According to r2SCAN with hybrid band edges, a Hf₂Sc₂O₇/4H-SiC stack (remark: a learned potential made the glass) has a hole barrier of 2.083 eV. According to r2SCAN with hybrid band edges, amorphous Si0.8Y0.2O1.38N0.35 on GaN (remark: a learned potential made the glass) has a hole barrier of 0.257 eV. At the r2SCAN with hybrid band edges level, a Hf₀.₇Sm₀.₃O₁.₈₅/4H-SiC stack (remark: a learned potential made the glass; 4f levels left out) shows a hole barrier of 2.277 eV. At the r2SCAN with HSE06 band edges level, crystalline AlTi on HfO₂ (remark: a learned potential made the glass; doubtful) shows a hole barrier of 4.179 eV. According to r2SCAN+rVV10 with HSE06 band edges, P-62m TaN(10-10) on F-43m AlAs(110) (remark: this method failed a lab check: a barrier's change between two metals on one substrate) has a hole barrier of 1.11 eV. At the r2SCAN with hybrid band edges level, an Al₀.₉Lu₀.₁O₁.₅/GaN stack (remark: a learned potential made the glass) shows a hole barrier of 1.30 eV. At the r2SCAN with hybrid band edges level, a Mg₀.₈Zn₀.₂O₀.₇₃N₀.₁₈/GaN stack (remark: a learned potential made the glass) shows a hole barrier of 0.576 eV. According to r2SCAN with HSE06 band edges, Ti₃Pt on SiO₂ (remark: a learned potential made the glass; doubtful) has a hole barrier of 5.569 eV. At the r2SCAN with hybrid band edges level, a La₀.₈Sc₀.₂O₁.₅/GaN stack (remark: a learned potential made the glass) shows a hole barrier of 0.119 eV. At the r2SCAN with HSE06 band edges level, Tc3Y on amorphous ZrO2 (remark: a learned potential made the glass; doubtful) shows a hole barrier of 4.22 eV. According to r2SCAN with HSE06 band edges, crystalline MoAlC₂ on HfO₂, interfacial oxygen 2 nm⁻² (remark: a learned potential made the glass; doubtful) has a hole barrier of 4.158 eV. According to r2SCAN with HSE06 band edges, BeZr on amorphous ZrO2 (remark: a learned potential made the glass; doubtful) has a hole barrier of 4.22 eV. According to r2SCAN with HSE06 band edges, crystalline Ti₃Ir on HfSiO₄ (remark: a learned potential made the glass; doubtful) has a hole barrier of 4.701 eV. According to r2SCAN with HSE06 band edges, Pd₃Zn on SiO₂ (remark: a learned potential made the glass; doubtful) has a hole barrier of 4.443 eV. According to r2SCAN with hybrid band edges, amorphous Sr2Y2O5 on 4H-SiC (remark: a learned potential made the glass) has a hole barrier of 2.113 eV. According to r2SCAN with hybrid band edges, a Ga₀.₇Ba₀.₃O₁.₃₅/4H-SiC stack (remark: a learned potential made the glass) has a hole barrier of 2.371 eV. According to r2SCAN with HSE06 band edges, Mn₃Hf on SiO₂ (remark: a learned potential made the glass; doubtful) has a hole barrier of 5.283 eV. According to r2SCAN with HSE06 band edges, largely disordered Zr3Au on amorphous ZrO2 with 4.5 O/nm² between them (remark: a learned potential made the glass; doubtful) has a hole barrier of 4.311 eV. According to r2SCAN with HSE06 band edges, SrZr on ZrO₂ (remark: a learned potential made the glass; doubtful) has a hole barrier of 4.34 eV. At the r2SCAN with HSE06 band edges level, crystalline WN on amorphous HfO2 with 7 O/nm² between them (remark: a learned potential made the glass; doubtful) shows a hole barrier of 3.074 eV. At the r2SCAN with hybrid band edges level, a Ti₀.₆Ca₀.₄O₁.₆/4H-SiC stack (remark: a learned potential made the glass) shows a hole barrier of 2.42 eV. According to r2SCAN+rVV10 with HSE06 band edges, 1L BiOI in contact with TiTe₂ (remark: this method failed a lab check: a barrier's change between two contacts, against spectra) has a hole barrier of 1.841 eV. According to r2SCAN with HSE06 band edges, crystalline Hf on amorphous Al2O3 with 4.5 O/nm² between them (remark: a learned potential made the glass; doubtful) has a hole barrier of 4.699 eV. At the r2SCAN with HSE06 band edges level, crystalline Ta₃Ag on ZrO₂ (remark: a learned potential made the glass; doubtful) shows a hole barrier of 4.071 eV.